DFT results

When V2CrLiO7 (space group C2) is calculated with r²SCAN+U, the mean net atomic charge of Li from Bader analysis is 0.92 e, the mean net atomic charge of Cr from Bader analysis is 1.97 e, the mean net atomic charge of V from Bader analysis is 2.31 e and the mean net atomic charge of O from Bader analysis is -1.07 e.
When Ta2BAs (space group P63/mmc) is calculated with r²SCAN, the shear elastic modulus is 148 GPa, the E-modulus is 361 GPa, the Poisson's ratio (μ) is 0.22, the density is 12.6 g/cm3, the bulk modulus is 215 GPa and the universal elastic anisotropy index is 0.41.